First-principles data

Te17Se12 (P1) | r2SCAN+rVV10 | volume of the unit cell: 1006 Å³ | number of atoms in the cell: 29